| Compound | Symmetry | System | Functional | Remark | Result |
|---|---|---|---|---|---|
| Ba6BiSb2As | P21/c | - | r²SCAN+rVV10 | - | incompressibility 24 GPa |
| K2MoF6 | P-3m1 | - | r²SCAN+U | - | 3p-projected electron count per K site in the occupied bands 6.0; occupied K 3p band center relative to the valence band maximum -12.05 eV; 4d-projected electron count per Mo site in the occupied bands 3.4; occupied Mo 4d band center relative to the valence band maximum -3.97 eV; 2p-projected electron count per F site in the occupied bands 5.6; occupied F 2p band center relative to the valence band maximum -4.17 eV |
| Zr3AlC | Cmcm | - | DFT-r2SCAN | - | Eliashberg coupling constant λ 0.41; share of the total EPC constant due to the three lowest-frequency phonon branches 23 %; superconducting transition temperature 0.50 K; superconducting Tc from anisotropic theory 0.56 K; critical temperature Tc estimated with McMillan's equation 0.57 K; superconducting transition temperature from the Allen–Dynes formula 0.58 K |
| Mg13Ir | C2/m | - | DFT-r2SCAN | - | electron count per formula unit in the interstitial region 0.81 |
| C20H12FeN8Pt | P-1 | - | r²SCAN + spin-orbit coupling | - | undoped electrical conductivity over relaxation time at 900 K 0.00036 ×10¹⁸ per Ω m s |
| InIrO | P-1 | - | DFT-r2SCAN | - | mean atomic volume 15.0 Å³ per atom |
| KV3Sb5 | P6/mmm | - | r²SCAN+rVV10 | - | absorption cross section per particle volume (C_abs/V) for a small sphere immersed in water, 400 to 700 nm 12 μm²/μm³; absorption cross section per particle volume (C_abs/V) for a small sphere immersed in water, 700 to 1350 nm 5.2 μm²/μm³ |
| ScInO3 | Pmn21 | on the lattice of YScO3 | DFT-PBEsol | doubtful | harmonic mean of the directional hole effective masses 2.164 mₑ |
| Pd5Au2Te | I4/mmm | - | DFT-r2SCAN | - | mean atomic volume 16.4 Å³ per atom |
| RhIr2Zn3Ga3 | P-62m | - | DFT-r2SCAN | - | unscreened Drude plasma energy 5.55 eV; lowest of the three principal unscreened plasma energies 3.93 eV; position of the lowest plasmon resonance 17.87 eV; plasmonic figure of merit −ε′/ε″ at 633 nm 0.14; opaque-surface solar absorptance α_sol 38 %; luminous transmittance of a 10 nm thick film 32 % |
| Sr3BN3 | P4/mmm | - | DFT-r2SCAN | - | me* 0.34 mₑ |
| amorphous Al0.7P0.3O1.31N0.33 on GaN | - | - | DFT-r2SCAN | a learned potential made the glass | dielectric layer mass density 2.560 g/cm³; electronic dielectric constant of the gate insulator 2.564 |
| YbZr(PO4)2 | C2 | - | DFT-r2SCAN | - | net magnetization 0.025 T; DOS spin polarization at EF 21 % |
| Bi2FeF8 | C2/m | - | r²SCAN+U | - | me* 1.30 mₑ |
| HfVB4 | P6/mmm | - | DFT-r2SCAN | - | N(EF) with SOC 0.30 per eV per atom; cohesive energy Ec including the spin-orbit interaction 6.78 eV atom⁻¹ |
| FeNi9Cu2 | P4/mmm | +2.4% uniaxial strain along [001] | PET-OMat-S (machine-learned potential) | - | mean atomic volume 11.0 Å³ per atom |